Computed values

crystal, symmetry, method, computed direct band gap [eV], computed E_gap with SO coupling [eV]
K3TlCo2F9, No. 164, r2SCAN+U, 0.53, 0.20